formula, space group, theory, cell volume (Z = 2) [Å³]
Y5Se2S5, "C2/m, no. 12", r2SCAN+rVV10, 565.2